Q: What does r2SCAN+rVV10 give for Cr(110) on LiTaO3(11−20) (lithium niobate structure)?
A: The interfacial distance is 1.36 Å.

Task: estimate the r2SCAN+rVV10 result for a film of Pd (111) on Si-ended Ti3SiC2 (0001).
Answer: interfacial distance 1.79 Å

Q: What does r2SCAN+rVV10 give for a film of Re (0001) on Li-ended LiAlO2 (101)?
A: The interfacial distance is 2.21 Å.

Task: estimate the r2SCAN+rVV10 result for a film of AgMg (110) on Sr-ended SrHfO3 (101).
Answer: interfacial distance 2.79 Å

Q: What does r2SCAN+rVV10 give for a film of Zn (0001) on La2SiO5 (−101)?
A: The interfacial distance is 2.30 Å.

Task: estimate the r2SCAN+rVV10 result for the NbN (100)/ML GeSe junction (remark: the sheet didn't stay whole).
Answer: interlayer distance 2.84 Å and work function Φ of the contact 3.18 eV

Q: What does r2SCAN+rVV10 give for a film of Pd (111) on HfGeO4 (112)?
A: The interfacial distance is 1.75 Å.

Task: estimate the r2SCAN+rVV10 result for a film of In (101) on AlF3 (11−20).
Answer: interfacial distance 2.96 Å